- InGa4BN6 in P3m1: GFN1-xTB (tight binding) unit-cell volume 146.3 Å³, number of formula units Z 1
- Li2HgGeSe4 in Pmn21: r2SCAN+rVV10 volume of the conventional unit cell 389.9 Å³, number of atoms in the cell 16, volume per atom 24.37 Å³
- YCuS2 in P6_3/mmc: DFT-r2SCAN unit cell volume 203.7 Å³, number of atoms in the cell 8
- Nb2Pd9Bi in P4/mmm: DFT-r2SCAN volume of the unit cell 192.7 Å³, number of formula units Z 1, volume per atom 16.06 Å³
- Sr2ZnAsBi in Cmc2_1: DFT-r2SCAN cell volume V 622.1 Å³, number of atoms in the cell 20
- Ti2RuMoN2 in Imm2: DFT-PBEsol conventional cell volume (12 atoms) 136.5 Å³, volume per atom 11.38 Å³
- LiAuTaBr6 in R3: rev-vdW-DF2 cell volume (hexagonal axes) 728.8 Å³, number of atoms in the cell 27
- AgIn in P-6m2: PET-OMAD-S (machine-learned potential) volume of the unit cell 39.80 Å³, number of atoms in the cell 2
- Cu2Cd5 in Ibam: DFT-r2SCAN conventional cell volume (28 atoms) 517.7 Å³
- RbAl3C5 in Amm2: DFT-PBEsol cell volume (18 atoms) 380.6 Å³, volume per atom 21.14 Å³
- La2FeAlO6 in Fm-3m: LAK (remark: doubtful: the cell isn't fully relaxed) volume of the conventional unit cell (40 atoms) 456.4 Å³
- SrCa5O6 in C2/m: DFT-HSE06 volume of the unit cell 346.8 Å³, number of formula units Z 2
- CsLiTeBr4Cl2 in C2: DFT-PBEsol volume of the conventional unit cell 642.1 Å³, number of atoms in the cell 18, volume per atom 35.67 Å³
- Cs2Na2TiTe4 in C222: DFT-PBEsol cell volume 739.9 Å³, number of atoms in the cell 18
- Ni5CuGe2 in R-3m: DFT-PBEsol unit cell volume (hexagonal axes, 24 atoms) 267.4 Å³
- Cs4Li3CuSe2S2 in P-4m2: rev-vdW-DF2 volume of the unit cell 635.0 Å³, number of formula units Z 2, volume per atom 26.46 Å³